{"formula": "Na2SO4", "sg": "Pnma", "xc": "r2SCAN", "volume of the conventional unit cell (28 atoms) [Å³]": 345.0, "volume per atom [Å³]": 12.32}
{"formula": "monoclinic Pb2ZnSi2O7", "sg": "C2/c, #15", "xc": "r2SCAN", "volume of the conventional unit cell [Å³]": 673.4, "number of formula units Z": 4, "volume per atom [Å³]": 14.03}
{"formula": "hexagonal La3RhAl3Sn2", "sg": "P-62m, #189", "xc": "PBEsol", "volume of the conventional unit cell (9 atoms) [Å³]": 214.8}
{"formula": "monoclinic Hf2TiNi3PdAs4", "sg": "Pm, #6", "xc": "r2SCAN", "volume of the conventional unit cell [Å³]": 175.4, "number of formula units Z": 1}